Computed values

formula; space group; system; functional; remark; result
MoFePb2O6; #123; -; rev-vdW-DF2; -; "density of states within about 0.2 eV of the Fermi level 0.316 states/eV per atom; spin polarisation near the Fermi level -56.77 %; largest spin moment on one atom 3.424 μB"
Ni5Co2Mn; #65; -; vdW-DF-C09; -; "density of states within about 0.2 eV of the Fermi level 1.233 states/eV per atom; spin polarisation near the Fermi level -32.41 %; largest spin moment on one atom 2.642 μB"
beta-brass (ZnCu); -; +1.5% biaxial strain in the (111) plane; DFT-LDA; -; "density of states within about 0.2 eV of the Fermi level 0.234 states/eV per atom; mean Fermi velocity 13.24 10⁵ m/s; energy relative to the unstrained cell 5.759 meV/atom; mean in-plane stress, positive in tension 5.301 GPa"
Ag2SrSi2; #139; +2% biaxial strain in the (001) plane, other dimensions held; DFT-LDA; -; density of states within about 0.2 eV of the Fermi level 0.319 states/eV per atom
ZnRhSr2; #11; -; r²SCAN; -; "density of states within about 0.2 eV of the Fermi level 0.416 states/eV per atom; energy relative to the R3m structure 34.33 meV/atom"
Ba3Mg3In2Ga; P-62m; +2% biaxial strain in the (11-20) plane; TM; -; density of states within about 0.2 eV of the Fermi level 0.946 states/eV per atom
Mn4ZnGaC2; P-6m2; -; HSE; -; "density of states within about 0.2 eV of the Fermi level 0.207 states/eV per atom; spin polarisation near the Fermi level -1.70 %; largest spin moment on one atom 2.801 μB"
Zr3Hf3Ge2Si; #189; -; DFT-LDA; -; density of states within about 0.2 eV of the Fermi level 0.606 states/eV per atom
(110)-oriented Zn2CaSr3 surface; #99; 10.9 Å film; r2SCAN+SOC; -; density of states within about 0.2 eV of the Fermi level 0.981 states/eV per atom
Ca2Ir4LiSi3; P-4m2; -; AM05; -; density of states within about 0.2 eV of the Fermi level 0.341 states/eV per atom
PdMoZr2; #123; -; r²SCAN; -; "density of states within about 0.2 eV of the Fermi level 0.619 states/eV per atom; mean Fermi velocity 4.029 10⁵ m/s"
Al2FeB2; #127; -; PBEsol+SOC; -; "density of states within about 0.2 eV of the Fermi level 0.372 states/eV per atom; largest spin moment on one atom 0.169 μB; largest orbital moment on one atom, in size 0.001 μB"
Ta2TiSi2; #127; -; SCAN; -; density of states within about 0.2 eV of the Fermi level 0.261 states/eV per atom
Au3Ge; Pm-3m; -; vdW-DF3-opt2; -; density of states within about 0.2 eV of the Fermi level 0.292 states/eV per atom
MnHg4Se2Te3; #44; -; GGA-PBEsol; not the ground state; "density of states within about 0.2 eV of the Fermi level 0.065 states/eV per atom; spin polarisation near the Fermi level 57.62 %; shear modulus (Hill average) 13.04 GPa; Young's modulus (Hill average) 35.74 GPa; largest spin moment on one atom 4.263 μB; Poisson's ratio (Hill average) 0.370"
AlInSe2Te; #8; +1.6% biaxial strain in the (001) plane; rVV10; -; "density of states within about 0.2 eV of the Fermi level 0.101 states/eV per atom; energy relative to the unstrained cell 3.977 meV/atom; mean in-plane stress, positive in tension 1.460 GPa"
TaSnSSe3; P3m1; +4.5% shear strain between [11-20] and [1-100]; BEEF-vdW; -; "density of states within about 0.2 eV of the Fermi level 0.415 states/eV per atom; energy relative to the unstrained cell 6.479 meV/atom; shear stress 1.766 GPa"
α-Sn; -; +1.6% uniaxial strain along [001]; LDA+SOC; -; density of states within about 0.2 eV of the Fermi level 0.093 states/eV per atom
IrRuMoO6; #156; -; GGA-PBEsol; -; "density of states within about 0.2 eV of the Fermi level 0.290 states/eV per atom; spin polarisation near the Fermi level -5.11 %; largest spin moment on one atom 1.080 μB"
VIr3; P63/mmc; (10-10) surface, 9.4 Å film; HSE12s; -; density of states within about 0.2 eV of the Fermi level 0.513 states/eV per atom
Ni3Ir3Mo2; #187; -; GGA-PBEsol; -; density of states within about 0.2 eV of the Fermi level 0.840 states/eV per atom
TaW4Co4; I4/mmm; on the lattice of TaW4Mo4; r²SCAN; -; "density of states within about 0.2 eV of the Fermi level 0.808 states/eV per atom; spin polarisation near the Fermi level 2.68 %; shear modulus (Hill average) 58.05 GPa; Young's modulus (Hill average) 151.3 GPa; elastic constant C11 173.0 GPa; elastic constant C12 98.81 GPa"
PdIn; #194; on the lattice of InCu; HSE; -; "density of states within about 0.2 eV of the Fermi level 0.279 states/eV per atom; mean Fermi velocity 10.92 10⁵ m/s"
SnPt2U; #194; +2.4% biaxial strain in the (0001) plane; r²SCAN; doubtful: the cell isn't fully relaxed; "density of states within about 0.2 eV of the Fermi level 1.564 states/eV per atom; spin polarisation near the Fermi level 50.25 %; largest spin moment on one atom 1.949 μB; energy relative to the unstrained cell 53.18 meV/atom; mean in-plane stress, positive in tension 4.041 GPa"